DFT results

| formula | symmetry | theory | volume of the unit cell (10 atoms) [Å³] |
|---|---|---|---|
| La2Pt2GeSi5 | P4mm | r2SCAN meta-GGA | 187.3 |